Simulation summary

* CdSe/ZnSe0.5Te0.5 on ZnTe(001): HSE06 with spin–orbit coupling calculated bandgap of CdSe 1.38 eV, calculated bandgap of ZnSe0.5Te0.5 1.80 eV